Compound	Space group	System	Method	Result
spinel MnSc₂Se₄(111)	-	half a layer of Sc termination above Mn	DFT-r2SCAN	filled surface states above valence top 0.43 eV; tensile surface stress averaged over directions 0.3 N/m
Li2SnTeO6	Pnn2	(010) surface, ending in O over 2 O	DFT-r2SCAN	filled surface states above valence top 0.49 eV; empty surface states below conduction bottom 0.28 eV; tensile surface stress averaged over directions 0.2 N/m
Mg2TiO4	P4122	(001) surface, ending in half a plane of Mg over O	DFT-r2SCAN	filled surface states above valence top 0.39 eV; tensile surface stress averaged over directions 0.6 N/m
Al1 Ba3 F1 O4(100)	#62	O (out of OF) termination above F (out of OF), 2 Ba, Al, 2 O, Ba, O, O, Ba, 2 O, Al, 2 Ba, OF, OF and 2 Ba	DFT-r2SCAN	filled surface states above valence top 0.28 eV; empty surface states below conduction bottom 1.51 eV; tensile surface stress averaged over directions -0.3 N/m
In1 Li1 Mg1 Mo3 O12(010)	#2	O termination above 2 O and Mo	DFT-r2SCAN	filled surface states above valence top 0.90 eV; tensile surface stress averaged over directions 1.1 N/m
Hf1 O6 Pt1 Sr2(10-1)	#14	2 O termination above O	DFT-r2SCAN	filled surface states above valence top 0.21 eV; empty surface states below conduction bottom 1.24 eV; tensile surface stress averaged over directions 0.6 N/m
ordered SrTe₀.₇₅Se₀.₂₅(010)	#13	Sr₂TeSe termination above Sr₂Te₂	r2SCAN+rVV10	filled surface states above valence top 0.24 eV; tensile surface stress averaged over directions 0.5 N/m
As2 Cu1 O8 Sr2(20-1)	#12	Sr termination above O	DFT-r2SCAN	filled surface states above valence top 0.17 eV; tensile surface stress averaged over directions -1.0 N/m
zircon-type lutetium arsenate(101)	-	Lu termination above 2 O	DFT-r2SCAN	filled surface states above valence top 0.45 eV; tensile surface stress averaged over directions 0.3 N/m
Cl4 Cs2 Mg1(001)	#62	Cs termination above 2 Cl	r2SCAN+rVV10	filled surface states above valence top 0.22 eV; tensile surface stress averaged over directions 0.1 N/m
LaB2O4Cl	P-1	(011) surface, ending in O over BO	DFT-r2SCAN	filled surface states above valence top 0.11 eV; tensile surface stress averaged over directions -0.4 N/m
CdSO4	Cmcm	(112) surface, ending in O over O and O	DFT-r2SCAN	filled surface states above valence top 0.52 eV; empty surface states below conduction bottom 0.10 eV; tensile surface stress averaged over directions 1.0 N/m
Ag1 Cl3 Cs2(012)	#62	Cs termination above AgCl₂, Cs and Cl	r2SCAN+rVV10	filled surface states above valence top 0.11 eV; tensile surface stress averaged over directions 0.1 N/m